formula, symmetry, system, functional, result, measured
Co₁₆Zr₆Si₇ G phase, -, -, "PBEsol+DMFT at 600 K with a fixed double counting, paramagnetic", "charge gap of the paramagnetic DMFT solution 0.0 eV; mass enhancement m*/m from DFT+DMFT 1.43; electronic specific heat coefficient γ per formula unit from dynamical mean-field theory 117.3 mJ/(mol K²); largest instantaneous local magnetic moment along one axis from DMFT 1.42 μB; DMFT long-time local moment along one axis in the paramagnetic state, maximum over sites 0.30 μB", -
Al₂FeCr, No. 225, "double counting: fixed, bands: pbesol, kelvin: 600", "PBEsol+DMFT at 600 K with a fixed double counting, paramagnetic", charge gap of the paramagnetic DMFT solution 0.0 eV; DMFT persistent local moment 2.89 μB; instantaneous local moment (DFT+DMFT) 3.23 μB, -
CrBaN₂, No. 122, "double counting: following, bands: r2scan, kelvin: 600", "r²SCAN+DMFT at 600 K, paramagnetic", charge gap of the paramagnetic DMFT solution 0.0 eV; DMFT persistent local moment 0.92 μB; instantaneous local moment (DFT+DMFT) 2.013 μB, -
SnCu₄Mn, No. 216, "double counting: fixed, bands: r2scan, kelvin: 600", "r²SCAN+DMFT at 600 K with a fixed double counting, paramagnetic", "charge gap of the paramagnetic DMFT solution 0.0 eV; DMFT long-time local moment along one axis in the paramagnetic state, maximum over sites 3.78 μB; largest instantaneous local magnetic moment along one axis from DMFT 3.88 μB", -
RuCo₉Y₇Ca₃C₁₀, No. 3, "double counting: fixed, bands: r2scan, kelvin: 600", "r²SCAN+DMFT at 600 K with a fixed double counting, paramagnetic", "charge gap of the paramagnetic DMFT solution 0.0 eV; DMFT long-time local moment along one axis in the paramagnetic state, maximum over sites 0.65 μB; largest instantaneous local magnetic moment along one axis from DMFT 1.49 μB", -
Mo₆AgSe₈, No. 148, -, "PBEsol+DMFT at 600 K with a fixed double counting, paramagnetic", "charge gap of the paramagnetic DMFT solution 0.0 eV; mass enhancement m*/m from DFT+DMFT 1.12; electronic specific heat coefficient γ per formula unit from dynamical mean-field theory 33.0 mJ/(mol K²); largest instantaneous local magnetic moment along one axis from DMFT 1.74 μB; DMFT long-time local moment along one axis in the paramagnetic state, maximum over sites 0.20 μB", "band gap = 0 eV (Chevrel phase, a metal, no gap)"
FeNiS₄, No. 14, "double counting: following, bands: r2scan, kelvin: 600", "r²SCAN+DMFT at 600 K, paramagnetic", "charge gap of the paramagnetic DMFT solution 0.0 eV; DMFT long-time local moment along one axis in the paramagnetic state, maximum over sites 0.74 μB; largest instantaneous local magnetic moment along one axis from DMFT 1.32 μB", -
FeCaN, No. 131, "double counting: following, bands: pbesol, kelvin: 600", "PBEsol+DMFT at 600 K, paramagnetic", "charge gap of the paramagnetic DMFT solution 0.0 eV; DMFT long-time local moment along one axis in the paramagnetic state, maximum over sites 2.75 μB; largest instantaneous local magnetic moment along one axis from DMFT 2.90 μB", -
CrV₃Zr₄As₄, No. 11, -, "PBEsol+DMFT at 600 K with a fixed double counting, paramagnetic", charge gap of the paramagnetic DMFT solution 0.0 eV; instantaneous local moment (DFT+DMFT) 3.11 μB; DMFT persistent local moment 2.55 μB, -
BeFe₂YSi, No. 107, "double counting: fixed, bands: r2scan, kelvin: 600", "r²SCAN+DMFT at 600 K with a fixed double counting, paramagnetic", charge gap of the paramagnetic DMFT solution 0.0 eV, -